First-principles data

formula; symmetry; system; functional; result
monoclinic BaYMnS4; P21/m; K_Ba center, substituted fraction x = 1/4; PET-OMat-S (machine-learned potential); substitution energy 2.11 eV
(110)-oriented tetragonal ScIn(PO4)2 surface; I-4m2; top layer 2 O, then ScP, from the bulk band edges; r²SCAN; surface electron affinity 3.81 eV
orthorhombic RuOCl2; Immm; pressurized to 2 GPa; PBEsol+DMFT; "largest lasting moment of a d shell in the paramagnet 0.071 μB; largest instantaneous moment of a d shell 1.507 μB; mass enhancement of the quasiparticles 1.183"
Bi3SeS3; P21/m; -; r²SCAN+rVV10; states at Fermi level with spin-orbit coupling 0.33 per eV per atom
orthorhombic Ti3CrCN; Amm2; -; HSE06; magnetic moment 0.16 μB/atom
monoclinic Ca3In2P4; C2/c; -; r²SCAN; "shear modulus 26.4 GPa; Young's modulus 66.6 GPa; Poisson ratio 0.26; density 3.48 g/cm³; hydrostatic bulk modulus 39.5 GPa; universal anisotropy index 2.1"
trigonal Mg6Sn2Ge; P-3m1; -; r²SCAN; "shear modulus 39.3 GPa; Young's modulus 92.9 GPa; Poisson ratio 0.18; density 3.46 g/cm³; hydrostatic bulk modulus 48.7 GPa; universal anisotropy index 0.03"
(010)-oriented triclinic Na3LiW2Mo4Se8 surface; P-1; -; r²SCAN; surface energy 0.39 J/m2
hexagonal BiCu2Te2; P63/mmc; -; r²SCAN+rVV10; "mean Bader charge (Bi) 0.53 e; mean Bader charge (Cu) 0.05 e; mean Bader charge (Te) -0.31 e"
orthorhombic MgSO4; Pmn21; -; r²SCAN; "mean Bader basin volume (Mg) 5.0 Å³; mean Bader basin volume (S) 3.3 Å³; mean Bader basin volume (O) 14.0 Å³"
tetragonal GeMo2SiSb2; P-4m2; -; r²SCAN; volume 17.9 Å³/atom
(011)-oriented orthorhombic CaRhIr surface; Imma; -; r²SCAN; surface energy 1.52 J/m2